Rb₂MoIBr₅ (I4mm) was studied in r2SCAN+U+rVV10, where its theoretical band gap equals 0.6 eV. YFeB₂ (Pnma) was studied in r²SCAN, where its theoretical band gap equals 0.0 eV. BiTiO3Cl (C2/m) was studied in HSE, where its theoretical band gap equals 3.8 eV. Within HSE, the FrZnAs(112̄0) surface (P6̄m2) (d_slab = 10.6 Å) is found to have a theoretical band gap of 1.3 eV. AsSe₂ (C2) was studied in G0W0 with spin-orbit coupling, where its theoretical band gap equals 1.7 eV. Within r2SCAN+rVV10, TlAuPaTe4 (P21/m) is found to have a theoretical band gap of 0.0 eV. Within HSE, Cu₂ZnSiTe₂S₂ (C2) is found to have a theoretical band gap of 1.6 eV. Nb₂Tl (I4/mmm) was studied in HSE, where its theoretical band gap equals 0.0 eV. Hf₂GeN₄ (Cmmm) was studied in r²SCAN, where its theoretical band gap equals 0.0 eV. HgMo(SO₄)₂ (R3̄) was studied in r2SCAN+U, where its theoretical band gap equals 0.5 eV. Within revTPSS, TaNS (R3̄m) is found to have a theoretical band gap of 0.7 eV. TiIrBi (F4̄3m) (under 2 GPa) was studied in PBEsol+DMFT, where its theoretical band gap equals 0.8 eV. Within HSE, RbK₂TiCl₆ (P1) is found to have a theoretical band gap of 2.8 eV. Within HSE, Mg₂TiO₄ (Imma) ((010) biaxial strain, ε = -2.4%) is found to have a theoretical band gap of 5.1 eV. Within HSE, TiVCl₄ (P2/c) is found to have a theoretical band gap of 2.4 eV. Within r2SCAN+rVV10, Cu₂MnGaTe₄ (I4̄2m) is found to have a theoretical band gap of 0.0 eV. C₂F₆Se (P2₁/m) was studied in r2SCAN+D3(BJ), where its theoretical band gap equals 3.1 eV. Within HSE, Pb₃GeBr₆Cl₂ (C2/m) is found to have a theoretical band gap of 2.9 eV. Within r²SCAN, ScMnGa₂ (Cmcm) is found to have a theoretical band gap of 0.0 eV. Within AM05, Tl2O (R-3m) is found to have a theoretical band gap of 0.6 eV. MoRhAg (Imm2) was studied in HSE, where its theoretical band gap equals 0.0 eV. Within HSE, LaGaTe₂ (P2₁/m) is found to have a theoretical band gap of 1.5 eV. Li₆FeH₈ (Fm3̄m) was studied in HSE, where its theoretical band gap equals 3.1 eV. K2LiCdBr5 (Cmc21) was studied in r2SCAN+rVV10, where its theoretical band gap equals 3.5 eV. Within DD-r2SCANH with spin-orbit coupling, MgZn₂Te₃ (Cc) is found to have a theoretical band gap of 2.7 eV. the Ta₂AuAl(1 1 0) surface (P4mm) (d_slab = 4.0 Å) was studied in TASK, where its theoretical band gap equals 0.0 eV. Within PBEsol+DMFT, Ti3Ru (Fm-3m) (at 2.5 GPa) is found to have a theoretical band gap of 0.0 eV. Within GW (G0W0 from r2SCAN), pyrochlore Y₂Ti₂O₇ (Fd3̄m) is found to have a theoretical band gap of 4.9 eV. La₂Te₃ (P4̄m2) (spin-paired calculation) was studied in r2SCAN+rVV10, where its theoretical band gap equals 0.3 eV. In the lab, La2Te3 (I-43d) shows a band gap of 1.4 eV. Within r2SCAN+rVV10, KAcSnBr6 (P42nm) is found to have a theoretical band gap of 3.7 eV. CsRbHgF₆ (P3m1) was studied in r²SCAN, where its theoretical band gap equals 0.0 eV. GaAl₂P₃ (Imm2) was studied in PBE0, where its theoretical band gap equals 2.9 eV.